Calculated properties

- Cd₂PbAs₂ (space group P3̄m1): r²SCAN+rVV10 interband absorption edge 0.52 eV, solar absorptance αs (opaque) 43 %, T_vis of a 10 nm film 13 %, spectral extent of optical hyperbolicity 0.00 eV, average interband ε₂ between 800 and 2500 nm 14
- CaNiCuP₂ (space group I4̄m2): r2SCAN ε2 at 3 eV excluding the intraband (Drude) term 10, ε2 at 5 eV excluding the intraband (Drude) term 7.1
- MgVO₂ (space group R3̄m), temperature: 300, grain: 20: r²SCAN+U relative weight of four-phonon processes in the scattering of heat-conducting phonons at 300 K (r2SCAN+U Boltzmann transport) 7.9 %, Λ50 (r2SCAN+U phonon BTE, 300 K) 37.4 nm
- CuZr₂MoN₄ (space group C2): r2SCAN mass density 6.69 g/cc, energy above the lowest-energy combination of other phases 87 meV atom⁻¹, E_coh 6.14 eV atom⁻¹, DOS at the Fermi level 0.11 per eV per atom
- Tl₃ErBi₂S₆ (space group C2/m): r²SCAN+rVV10 electron effective mass 0.29 m0
- CsCr(CO₃)₂ (space group R3̄): r²SCAN+U electron effective mass 3.90 m0
- La₂GdO₃ (space group P3̄m1), (101̄3) surface: r2SCAN surface formation energy 0.98 J/m²
- Cd₂GeSiAs₄ (space group I4̄), electrons: HSE06 + spin-orbit coupling Seebeck coefficient (1e+18 cm⁻³ doping, 300 K) -165 μV/K, Seebeck coefficient (1e+19 cm⁻³ doping, 300 K) -53 μV/K, Seebeck coefficient (1e+20 cm⁻³ doping, 300 K) -49 μV/K
- TmAuGe (space group P6₃mc): r²SCAN + spin-orbit coupling (remark: The undoped crystal's own electrons and holes change the coefficient by 10 μV/K or more up to 10²⁰ per cm³ at 300 K, up to 10²⁰ at 600 K and up to 10²⁰ at 900 K, and the second set's often at heavier doping and lower temperature too. Those values, of which some even have their sign reversed, hang on the overlap, and on giving electrons and holes the same relaxation time. r2SCAN can close a real gap) undoped Seebeck coefficient α at 300 K (scattering rate ∝ DOS) 104 μV/K, undoped Seebeck coefficient α at 600 K (scattering rate ∝ DOS) 57 μV/K, undoped Seebeck coefficient α at 900 K (scattering rate ∝ DOS) 40 μV/K
- NaLi₂RuF₆ (space group R3): HSE06 calculated Eg^dir 2.83 eV
- PrSBr (space group P21/c): r²SCAN+rVV10 m*_DOS (electrons) 1.3 m0, conduction-band effective DOS at 300 K 3.9e+19 cm^-3, energy distance from the lowest conduction band to the next 0.08 eV, effective mass of holes 1.1 m0, density of states effective mass of holes 5.7 m0, NV (300 K) 3.4e+20 cm^-3
- alpha-NaSbS₂, point defect Te(Sb): r²SCAN with HSE06 band edges ε(1−/1+) − Ev 0.56 eV, Ec − ε(1−/1+) 1.01 eV
- In₁₃Bi₃ (space group Amm2): r2SCAN bismuth 6p occupation number per atom 3.0, mean energy of the filled bismuth 6p states measured from the Fermi level -2.75 eV
- ScZn₃P₃ (space group P6₃/mmc): r2SCAN calculated band gap Eg 0.32 eV
- SrCa2F7 (space group C2/m): r²SCAN shifted to the HSE06 gap long-wavelength limit of the optical refractive index n∞ 1.66, high-frequency dielectric constant ε∞ 2.76, refractive index at a wavelength of 589 nm 1.87, double refraction at long wavelengths 0.585, Δn at 589 nm 1.052, energy at which direct absorption first reaches 1 per micrometre 2.85 eV
- melilite-type Sr₂CuSi₂O₇: r2SCAN bulk-to-shear modulus ratio 2.20, longitudinal acoustic velocity 6.18 km/s, transverse wave speed cT 3.28 km/s, mean sound velocity vm 3.67 km/s, Debye temperature (ΘD) 454 K, amorphous limit of the lattice thermal conductivity 1.2 W/m-K
- Ta₃O₅F₄ (space group P2₁): r2SCAN mass density 6.32 g/cc, energy above the lowest-energy combination of other phases 12 meV atom⁻¹, E_coh 6.72 eV atom⁻¹, DOS at the Fermi level 0.29 per eV per atom
- Zn₄InGaO₇ (space group P6₃/mmc): r2SCAN electron Fröhlich parameter αe 1.00, binding energy of the electron polaron 64 meV, m*_pol (electron) 0.26 m0, hole Fröhlich coupling constant 3.87, hole polaron stabilization energy 259 meV, effective longitudinal optical phonon frequency 63 meV
- Sr₃O₂(PO₄) (space group Cmc2₁): r2SCAN elastic stiffness C44 38.1 GPa, elastic stiffness C55 40.4 GPa, elastic stiffness C66 15.8 GPa
- NbMoTe₄ (space group Pm): r²SCAN+rVV10 elastic stiffness C11 122 GPa, elastic stiffness C12 28.0 GPa, elastic stiffness C13 15.3 GPa, elastic stiffness C22 121 GPa, elastic stiffness C23 15.2 GPa, elastic stiffness C33 44.5 GPa
- CaPd₃ (space group Pm3̄m): r2SCAN average QTAIM atomic volume of Ca 11.3 Å^3, average QTAIM atomic volume of Pd 19.0 Å^3
- CaCuCrTe₃ (space group P2₁/m): r²SCAN+rVV10 magnetic ordering temperature in the mean-field approximation 311 K, Curie–Weiss θ 287 K, bandwidth of spin-wave excitations 83 meV, max. magnon speed 5.3 km/s
- GaAs/In₀.₅Ga₀.₅As₀.₉₃₇₅P₀.₀₆₂₅ heterostructure on a (001) GaAs substrate: HSE06 + spin-orbit coupling conduction-band offset (In₀.₅Ga₀.₅As₀.₉₃₇₅P₀.₀₆₂₅ minus GaAs) -0.319 eV, valence-band offset (GaAs minus In₀.₅Ga₀.₅As₀.₉₃₇₅P₀.₀₆₂₅) -0.152 eV, calculated bandgap of GaAs 1.304 eV, calculated bandgap of In₀.₅Ga₀.₅As₀.₉₃₇₅P₀.₀₆₂₅ 0.833 eV
- BaRh₂Bi₂ (space group P2₁/m): r²SCAN+rVV10 bare plasma frequency ωpl 3.32 eV, r.m.s. Fermi speed 4.32 ×10⁵ m/s, product of resistivity and mean free path 20.9 ×10⁻¹⁶ Ω m², lowest free-carrier plasma energy 1.99 eV, max. plasma freq. 4.22 eV, ρ × λ (best axis) 13.2 ×10⁻¹⁶ Ω m²
- HfTi2Ni3PdAs4 (space group Pm): r2SCAN r.m.s. amplitude of vibration of hafnium parallel to the a axis at 298 K 0.069 Å, root-mean-square displacement of hafnium atoms along b at 298 K 0.066 Å, root-mean-square displacement of hafnium along the c axis at 298 K 0.063 Å, r.m.s. amplitude of vibration of titanium parallel to the a axis at 298 K 0.070 Å, root-mean-square displacement of titanium atoms along b at 298 K 0.074 Å, root-mean-square displacement of titanium along the c axis at 298 K 0.071 Å
- VW3 (space group Fm-3m): r2SCAN total EPC strength λ 0.179, electronic mean free path at T = 300 K 23.46 nm
- Mg₄Ag₃Zn₂ (space group C2/m): r2SCAN bare plasma frequency ωpl 7.48 eV, r.m.s. Fermi speed 12.1 ×10⁵ m/s, product of resistivity and mean free path 10.9 ×10⁻¹⁶ Ω m², lowest free-carrier plasma energy 7.20 eV, max. plasma freq. 7.64 eV, ρ × λ (best axis) 10.5 ×10⁻¹⁶ Ω m²
- Ag₂CuAl (space group P4mm): r2SCAN reflectance at 450 nm 66 %, reflectance at 550 nm 65 %, reflectance at 633 nm 73 %, reflectance at 650 nm 74 %
- Hf₃TiSe₈ (space group C2/m): PET-OMAD-S (machine-learned potential) (remark: without LO-TO splitting) maximum zone-center phonon frequency (no LO-TO splitting) 256 1/cm
- SrMgVF₆ (space group P3̄1c): r²SCAN+U B0 73 GPa
- P-6m2 TaN(10-11) on P21/c Pb2O3(100): r²SCAN+rVV10 (remark: this method failed a lab check: work of separation) work of separation 4.18 J/m²
- Mn₄Fe₂Ga₃ (space group P3̄m1): PBEsol+DMFT at 600 K with a fixed double counting relative DMFT spectral weight of the magnetic ions at the poorer gap edge (taken as 0 for no gap or a gap set by a wide band) 0.00 %, average long-lived magnetic moment of the Mn atoms from DMFT 2.95 Bohr magnetons